Computed values

Formula, Symmetry, Functional, E_f [eV/atom]
orthorhombic N2TaTi, Pmc21, PET-OMAD-S (machine-learned potential), -1.21